Computed values

| formula | space group | system | method | remark | result |
|---|---|---|---|---|---|
| LaPdAuSn | P-3m1 | - | r²SCAN | - | states at the Fermi level per eV per atom of its element (La 5d) 0.85; states at the Fermi level per eV per atom of its element (La 4f) 0.10; states at the Fermi level per eV per atom of its element (Pd 4d) 0.29; states at the Fermi level per eV per atom of its element (Au 5d) 0.098; states at the Fermi level per eV per atom of its element (Sn 5s) 0.036; states at the Fermi level per eV per atom of its element (Sn 5p) 0.86 |
| Ca3SbN | Pm-3m | - | r2SCAN+rVV10 | - | calculated least direct gap 0.70 eV |
| Ba4RhSe | C2/m | - | r2SCAN+rVV10 | - | bulk modulus 13 GPa |
| Mg3ZrCd4 | P4/mmm | - | r²SCAN | - | plasma frequency 4.69 eV; rms Fermi velocity 7.24 ×10⁵ m/s; resistivity times mean free path 17.2 ×10⁻¹⁶ Ω m²; lowest plasma frequency 4.09 eV; highest plasma frequency 4.97 eV; resistivity times mean free path along best axis 15.6 ×10⁻¹⁶ Ω m² |
| LaAu5Ga2 | Immm | - | r²SCAN | - | width of hyperbolic range 0.00 eV; mean interband ε2 from 800 to 2500 nm 46 |
| TlZnRhSe3 | R3m | - | r²SCAN | - | bulk modulus 64 GPa |
| Sc4AgIn3 | P4/mmm | - | r²SCAN | - | log moment slope with log volume 0.38; hydrostatic bulk modulus 74.6 GPa |
| Sb2Se2S | R-3m | n-type conduction | HSE06 + spin-orbit coupling | - | highest power factor over relaxation time (300 K) 1.8 ×10¹⁰ W/(m K² s); highest power factor over relaxation time (600 K) 6.4 ×10¹⁰ W/(m K² s) |
| NbMoS4 | Cm | 2D form, number of layers: 2 | DFT-LDA | - | work function 6.29 eV |
| CrO3 | Ama2 | n-type conduction | HSE06 + spin-orbit coupling | The electrons are so heavy that they may hop rather than move in bands, which the calculation assumes | highest power factor over relaxation time (300 K) 16 ×10¹⁰ W/(m K² s); highest power factor over relaxation time (600 K) 22 ×10¹⁰ W/(m K² s); highest power factor over relaxation time (900 K) 23 ×10¹⁰ W/(m K² s) |
| Co4ZrTaSi4 | Cmmm | (001)-plane biaxial strain: +1.6% | r2SCAN+SOC | - | density of states within about 0.2 eV of the Fermi level 0.421 states/eV per atom; energy relative to the unstrained cell 9.290 meV/atom; mean in-plane stress, positive in tension 7.045 GPa |
| ZrTe5 | Cmcm | - | r2SCAN+rVV10 | may be too low, without LO-TO splitting | highest phonon frequency 235 cm-1 |
| MgCd5P2Cl6 | P-3m1 | - | r2SCAN+rVV10 | - | electron mass (in the ab plane) 0.30 m_e; electron mass (along c) 0.29 m_e |
| HfTi3N5 | C2/m | - | r2SCAN+DMFT at 600 K with no U on the anions | - | weight of the conductivity under 0.5 eV by DMFT, as a share of the bands' 94 %; daylight transmittance of a metal's 10 nm film by DMFT 58 %; solar absorptance of a flat surface by DMFT 67 %; absorption coefficient at 5000 nm by DMFT 25.0 per μm; reflectance at 5000 nm by DMFT 80 %; paramagnet's gap in DMFT's optics 0.0 eV |
| Ir on InGaP2(110) | - | - | r2SCAN with HSE06 band edges | this method failed a lab check: a barrier's change between two contacts on one III–V crystal; this method failed a lab check: a barrier's change between two nitrides or other such compounds on Si or Ge | electron barrier 0.82 eV; hole barrier 0.91 eV |
| ordered Mg0.75Zn0.25Se | R-3m | - | PET-MAD-S 1.6 (machine-learned potential) | - | lowest optical phonon at the zone centre (negative if imaginary) 46.68 cm⁻¹ |
| TlAg3TiSe4 | P-43m | - | r2SCAN+rVV10 shifted to the HSE06 gap | - | direct absorption at 589 nm 0.00 per μm; efficiency of an ideal solar cell 0.5 μm thick by direct absorption 6.4 % |
| C16H19NO2 | C2 | - | r2SCAN+rVV10 | - | volume 8.8 Å³ per atom |
| Pb4CdTe5 | I4/m | - | PET-OMat-S (machine-learned potential) | - | elastic constant C44 11.26 GPa; Poisson's ratio (Hill average) 0.311; longitudinal speed of sound in a polycrystal 2.861 km/s; transverse speed of sound in a polycrystal 1.497 km/s; elastic Debye temperature 153.7 K |
| Sr2CoNbO6 | Fm-3m | - | r2SCAN+U | - | vibrational free energy (50 K) 64 meV/atom; vibrational free energy (100 K) 63 meV/atom; vibrational free energy (200 K) 53 meV/atom; vibrational free energy (298 K) 36 meV/atom; vibrational free energy (600 K) -52 meV/atom; vibrational free energy (1000 K) -226 meV/atom |
| LaNiSb | F-43m | (310) surface, no spin | r²SCAN | - | surface energy 0.98 J/m² |
| CoMnO3 | R3 | - | r²SCAN | doubtful | lowest optical phonon at the zone centre (negative if imaginary) 168.8 cm⁻¹ |
| Cu2HgSiS4 | I-42m | at 4 GPa | r2SCANh | - | calculated smallest direct gap 1.571 eV |
| C2H4N4O | P21/c | - | r2SCAN + spin-orbit coupling | - | valence spin splitting 0.00 meV; valence spin splitting coefficient α 0.00 eV Å; conduction spin splitting 0.00 meV; conduction spin splitting coefficient α 0.00 eV Å |